First-principles data

## Ti2Ga (P63/mmc)
PBE+D3 results
spin moment of Ti: 0.00 μB